Task: estimate the r2SCAN result for YbHgPb (P63/mmc).
Answer: density of states at the Fermi level 0.74 per eV per atom